First-principles data

Q: What does r2SCAN give for Cu2MgSiS4 [I-42m] (at 300 K)?
A: The lattice thermal conductivity κ_L in the a direction is 6.4 W/m·K, the b-axis lattice thermal conductivity is 6.4 W/m·K and the lattice thermal conductivity κ_l in the c direction is 4.8 W/m·K.

Q: What does r2SCAN give for triclinic Al3CuSe5 [P1] (at 300 K)?
A: The lattice thermal conductivity κ_L in the a direction is 5.4 W/m·K, the b-axis lattice thermal conductivity is 5.9 W/m·K and the lattice thermal conductivity κ_l in the c direction is 5.1 W/m·K.

Q: What does r2SCAN+rVV10 give for orthorhombic MnCs2Se2 [Ibam] (at 300 K)?
A: The lattice component of thermal conductivity (κ_l) is 0.79 W/m·K, the k_L (no isotope scattering) is 0.80 W/m·K, the lattice thermal conductivity at a crystallite size of 100 nm is 0.68 W/m·K, the lattice thermal diffusivity is 0.70 mm²/s, the volumetric specific heat at constant volume is 1.13 MJ/(m³ K) and the heat-capacity-weighted anharmonic linewidth (% of frequency) is 3.8.

Q: What does r2SCAN give for monoclinic FeNiSe4 [P21/c] (at 300 K)?
A: The lattice thermal conductivity κ_L in the a direction is 10 W/m·K, the b-axis lattice thermal conductivity is 11 W/m·K and the lattice thermal conductivity κ_l in the c direction is 11 W/m·K.

Q: What does r2SCAN give for orthorhombic PtBaH4 [Immm] (at 300 K)?
A: The lattice thermal conductivity κ_L in the a direction is 4.1 W/m·K, the b-axis lattice thermal conductivity is 5.4 W/m·K and the lattice thermal conductivity κ_l in the c direction is 5.1 W/m·K.

Q: What does r2SCAN give for monoclinic TaSr2Na3O6 [C2/m] (at 300 K)?
A: The lattice component of thermal conductivity (κ_l) is 4.6 W/m·K, the k_L (no isotope scattering) is 4.6 W/m·K, the lattice thermal conductivity at a crystallite size of 100 nm is 2.9 W/m·K, the lattice thermal diffusivity is 1.9 mm²/s, the volumetric specific heat at constant volume is 2.43 MJ/(m³ K) and the heat-capacity-weighted anharmonic linewidth (% of frequency) is 3.3.

Q: What does r2SCAN give for rhombohedral copper(III) fluoride [R-3c] (at 300 K)?
A: The lattice thermal conductivity κ_L in the a direction is 12 W/m·K, the b-axis lattice thermal conductivity is 12 W/m·K and the lattice thermal conductivity κ_l in the c direction is 21 W/m·K.

Q: What does r2SCAN+rVV10 give for rhombohedral SmKTe2 [R-3m] (at 300 K)?
A: The lattice thermal conductivity κ_L in the a direction is 3.5 W/m·K, the b-axis lattice thermal conductivity is 3.5 W/m·K and the lattice thermal conductivity κ_l in the c direction is 1.9 W/m·K.